When A15 GaV3 is calculated with DFT-PBEsol, the ΔHf is -0.21 eV per atom.